First-principles data

Hf2Ta2C3 (C2/m) by r2SCAN meta-GGA → bulk elastic modulus 232 GPa
Ca3Pt7B2 (R-3m) by r2SCAN meta-GGA → bulk elastic modulus 155 GPa
Zr2TiNi2 (Pnnm) by r2SCAN meta-GGA → bulk elastic modulus 133 GPa
HfZr4C4 (I4/m) by DFT (PBEsol) → bulk elastic modulus 197 GPa